Computed values

compound; symmetry; functional; ε″ (interband, 3 eV); ε″ (interband, 5 eV)
orthorhombic GeP₃ (germanium triphosphide); Pmm2; r²SCAN; 23; 13